Computed values

When C15b SnCu4Mg is calculated with HSE06 with spin–orbit coupling, the intrinsic conductivity normalised by the relaxation time τ at 300 K is 440 ×10¹⁸ per Ω m s, the intrinsic conductivity normalised by the relaxation time τ at 600 K is 440 ×10¹⁸ per Ω m s and the intrinsic conductivity normalised by the relaxation time τ at 900 K is 450 ×10¹⁸ per Ω m s.
We ran r2SCAN with spin–orbit coupling on SnHgS [No. 63] (remark: The undoped crystal's own electrons and holes change the coefficient by 10 μV/K or more up to 10²⁰ per cm³ at 300 K, up to 10²⁰ at 600 K and up to 10²⁰ at 900 K, and the second set's often at heavier doping and lower temperature too. Those values, of which some even have their sign reversed, hang on the overlap, and on giving electrons and holes the same relaxation time. r2SCAN can close a real gap. HSE06 gives these bands no gap) and found that its intrinsic σ/τ along c at 300 K is 98 ×10¹⁸ per Ω m s, its intrinsic σ/τ along c at 600 K is 110 ×10¹⁸ per Ω m s and its intrinsic σ/τ along c at 900 K is 110 ×10¹⁸ per Ω m s.
We ran hybrid DFT (HSE06) on AgErSi [No. 189] and found that its intrinsic σ/τ along the a axis at 300 K is 23 ×10¹⁸ per Ω m s, its intrinsic σ/τ along the a axis at 600 K is 25 ×10¹⁸ per Ω m s, its intrinsic σ/τ along the a axis at 900 K is 29 ×10¹⁸ per Ω m s, its intrinsic σ/τ along c at 300 K is 76 ×10¹⁸ per Ω m s, its intrinsic σ/τ along c at 600 K is 82 ×10¹⁸ per Ω m s and its intrinsic σ/τ along c at 900 K is 90 ×10¹⁸ per Ω m s.
We ran HSE06 with spin–orbit coupling on bismuth(III) selenide (Bi2Se3) [No. 11] and found that its ratio of electrical conductivity to relaxation time along the highest-conductivity axis at 600 K without doping is 0.029 ×10¹⁸ per Ω m s, its ratio of electrical conductivity to relaxation time along the highest-conductivity axis at 900 K without doping is 0.41 ×10¹⁸ per Ω m s, its relaxation-time-normalized conductivity at 600 K (undoped, second-highest principal value) is 0.016 ×10¹⁸ per Ω m s, its relaxation-time-normalized conductivity at 900 K (undoped, second-highest principal value) is 0.18 ×10¹⁸ per Ω m s, its intrinsic conductivity per relaxation time σ/τ at 600 K along the least conductive axis is 0.0089 ×10¹⁸ per Ω m s and its intrinsic conductivity per relaxation time σ/τ at 900 K along the least conductive axis is 0.11 ×10¹⁸ per Ω m s.
We ran r2SCAN with spin–orbit coupling on lanthanum diselenide (LaSe2) [No. 14] (remark: The undoped crystal's own electrons and holes change the coefficient by 10 μV/K or more up to 10¹⁸ per cm³ at 600 K and up to 10¹⁹ at 900 K, and the second set's often at heavier doping and lower temperature too. Those values hang on the gap, and on giving electrons and holes the same relaxation time. r2SCAN usually makes a gap too narrow. HSE06 gives these bands a gap of 0.66 eV) and found that its intrinsic conductivity per relaxation time σ/τ at 300 K along the least conductive axis is 0.00012 ×10¹⁸ per Ω m s, its intrinsic conductivity per relaxation time σ/τ at 600 K along the least conductive axis is 0.027 ×10¹⁸ per Ω m s and its intrinsic conductivity per relaxation time σ/τ at 900 K along the least conductive axis is 0.20 ×10¹⁸ per Ω m s.
We ran HSE06 with spin–orbit coupling on Sn3SrTe4 [No. 123] and found that its intrinsic σ/τ along the a axis at 300 K is 0.0026 ×10¹⁸ per Ω m s, its intrinsic σ/τ along the a axis at 600 K is 0.17 ×10¹⁸ per Ω m s, its intrinsic σ/τ along the a axis at 900 K is 1.1 ×10¹⁸ per Ω m s, its intrinsic σ/τ along c at 300 K is 0.0020 ×10¹⁸ per Ω m s, its intrinsic σ/τ along c at 600 K is 0.096 ×10¹⁸ per Ω m s and its intrinsic σ/τ along c at 900 K is 0.48 ×10¹⁸ per Ω m s.
When half-Heusler titanium cobalt antimonide [No. 216] is calculated with HSE06 with spin–orbit coupling, the intrinsic conductivity normalised by the relaxation time τ at 900 K is 0.0040 ×10¹⁸ per Ω m s.
We ran r2SCAN with spin–orbit coupling on BaAsSe2 [No. 5] and found that its ratio of electrical conductivity to relaxation time along the highest-conductivity axis at 900 K without doping is 0.0029 ×10¹⁸ per Ω m s, its relaxation-time-normalized conductivity at 900 K (undoped, second-highest principal value) is 0.0020 ×10¹⁸ per Ω m s and its intrinsic conductivity per relaxation time σ/τ at 900 K along the least conductive axis is 0.00061 ×10¹⁸ per Ω m s.